## Y2ScGaN4 (space group Pmmm)
LDA results
electron effective mass m*: 0.16 m0

## La₂Ni₃Sn₅ (space group Ibam, no. 72)
r2SCAN results
Sn 5s orbital occupancy per atom: 1.4
EF-referenced center of mass of the occupied Sn 5s partial DOS: -7.80 eV
Sn 5p orbital occupancy per atom: 2.7
EF-referenced center of mass of the occupied Sn 5p partial DOS: -3.21 eV

## BaPt2Al2 (space group P21/c)
r2SCAN results
electronic density of states N(EF) with SO coupling: 0.39 per eV per atom

## KCuPuCl₆ (space group P1̄, no. 2)
r2SCAN+U+rVV10 results
saturation magnetization: 0.18 T
spin polarization of the density of states at the Fermi level: 100 %

## La₃IrGa (space group P1̄, no. 2), 193Ir Mössbauer parameters
r2SCAN results
Ir isomer shift relative to Ir metal: 3.01 mm/s

## La₂Mg₇ (space group R3̄m, no. 166)
r2SCAN results
compression modulus: 38 GPa

## Ba₃PTe (space group P2₁/m, no. 11)
r2SCAN+rVV10 results
average net Bader charge per Ba atom: 1.14 e
average net Bader charge per P atom: -1.92 e
average net Bader charge per Te atom: -1.50 e

## Ca₂MgAg₄Zn₃ (space group P4̄m2, no. 115)
r2SCAN results
ε″ (interband, 3 eV): 2.6
ε″ (interband, 5 eV): 3.7

## Cu₄PtO₅ (space group P2/m, no. 10), at a temperature of 600 K
r2SCAN results
cutoff frequency for 50% of the phonon heat transport: 68 cm⁻¹
cutoff frequency for 90% of the phonon heat transport: 171 cm⁻¹

## Sr₅Ag₂F₁₂ (space group C2/m, no. 12)
r2SCAN results
b-axis electron effective mass: 0.67 m0
electron effective mass along a direction 18° from [100]: 0.71 m0
electron effective mass in a direction tilted 18 degrees from the perpendicular to the ab plane: 0.77 m0

## Ni₂FeSi (space group P4/mmm, no. 123)
r2SCAN results
ε′(633 nm): -5.1
imaginary permittivity ε″ at 633 nm: 37

## Y₂Cu₂O₅ (space group Pnma, no. 62)
r2SCAN+U results
shear elastic modulus: 53 GPa
modulus of elasticity in tension: 137 GPa

## HgSiS₂F₆ (space group P1̄, no. 2), (101) surface
r2SCAN results
remark: perhaps lowered by a distortion
surface energy: 0.23 J/m2

## MnTeCl₆ (space group C2/m, no. 12)
r2SCAN+U+rVV10 results
valence-band separation Ev1 − Ev2 within the VBM spin channel: 0.00 eV

## Sr₄PtIn (space group C2/c, no. 15)
r2SCAN results
bare plasma frequency ωpl: 2.26 eV
r.m.s. Fermi speed: 3.38 ×10⁵ m/s
electrical resistivity times electron MFP: 35.1 ×10⁻¹⁶ Ω m²
minimum plasma energy ħω_p: 2.08 eV
largest principal plasma frequency: 2.49 eV
product of resistivity and electron mean free path along the most favourable axis: 31.7 ×10⁻¹⁶ Ω m²

## Ti6CO2N3 (space group C2/m)
r2SCAN results
Ti 3d partial density of states at the Fermi level per eV per Ti atom: 0.80
C 2p partial density of states at the Fermi level per eV per C atom: 0.098
O 2p partial density of states at the Fermi level per eV per O atom: 0.10
N 2p partial density of states at the Fermi level per eV per N atom: 0.073

## NbSTe (space group Cm, no. 8), at 1.5 GPa
HSE06 results
remark: doubtful: the average over energy may be far from the value at the Fermi level itself, and can even change the other way
near-Fermi-level density of states (DOS, window half-width ≈ 0.4 eV): 0.454 states/eV per atom

## K₂Pd₃Te₄ (space group Fmmm, no. 69)
r2SCAN+rVV10 results
average net Bader charge per K atom: 0.81 e
average net Bader charge per Pd atom: -0.23 e
average net Bader charge per Te atom: -0.24 e

## strontium metaniobate (space group C2/m, no. 12)
r2SCAN results
frequency of the strongest IR mode: 686 cm⁻¹
IR intensity of the most intense mode: 2605 km/mol
total infrared absorption intensity: 10207 km/mol
ωLO,max: 893 cm⁻¹

## Sc₂SiGeO₇ (space group P2₁, no. 4)
PBEsol results
electron effective mass m*: 2.64 m0

## La2YHfAs4 (space group P2/m)
r2SCAN+rVV10 results
atomic volume: 25.1 Å^3/atom

## BiNiIn₂O₆ (space group R3, no. 146), at a temperature of 300 K
r2SCAN+U results
frequency at 50% cumulative lattice thermal conductivity for 100 nm grains: 56 cm⁻¹
frequency at 90% cumulative lattice thermal conductivity for 100 nm grains: 170 cm⁻¹

## FeGeS (space group P2₁/c, no. 14)
r2SCAN with spin–orbit coupling results
remark: The undoped crystal's own electrons and holes change the coefficient by 10 μV/K or more up to 10¹⁹ per cm³ at 600 K and up to 10²⁰ at 900 K, and the second set's often at heavier doping and lower temperature too. Those values, of which some even have their sign reversed, hang on the gap, and on giving electrons and holes the same relaxation time. r2SCAN usually makes a gap too narrow
S_undoped(300 K): -320 μV K⁻¹
S_undoped(600 K): -208 μV K⁻¹
S_undoped(900 K): -152 μV K⁻¹

## Sc3AgN (space group Pm-3m)
r2SCAN results
shortest Sc–N bond length: 2.21 Å
shortest Sc–Ag bond length: 3.13 Å